Simulation summary

PdAuBi6 (R-3) by r2SCAN+rVV10 => ρ_calc 11.6 g/cm^3
wurtzite aluminum nitride, S at the N position paired with B at the Al position by r2SCAN => binding energy E_b (energy cost of separating the pair) for B_Al× + S_N• ⇌ (B_Al–S_N)• 1.11 eV